According to DFT (r2SCAN), CrNi₄Cu in #123 has a states at the Fermi level per eV per atom of its element (Cr 3d) of 0.59, a states at the Fermi level per eV per atom of its element (Ni 3d) of 1.25 and a states at the Fermi level per eV per atom of its element (Cu 3d) of 0.29.
At the r²SCAN, against HSE06's band edges level, Cd on La's site in La4Zn3W3O18 in C2 shows a defect's donor level, below the conduction-band bottom of 3.14 eV, a height of Cd's acceptor level above the valence-band top of 0.97 eV and a defect's deepest level, from the nearer band edge of 0.97 eV.
According to hybrid DFT (HSE06), FeIn2AlO6 in R3 has an electronic permittivity of 4.29, a refractive index of 2.07, a birefringence of 0.075, a reflectance below the gap of 0.122 and an electronic polarisability of 13.5 Å³ per formula unit.
According to DFT (r2SCAN), Ba₂Cu₃P₄ in #72 has a mean Bader basin volume (Ba) of 24.6 Å³, a mean Bader basin volume (Cu) of 13.4 Å³ and a mean Bader basin volume (P) of 22.3 Å³.